Within r²SCAN, Ga₂LaMg [No. 123] (remark: doubtful) is found to have a mean Fermi velocity of 6.413 10⁵ m/s.
InPbTe2 [P4/mmm] was studied in SCAN (remark: doubtful), where its mean Fermi velocity equals 5.731 10⁵ m/s.
Within WC, WIrCoCu [F-43m] is found to have a mean Fermi velocity of 2.728 10⁵ m/s and a spin polarisation near the Fermi level of 57.58 %.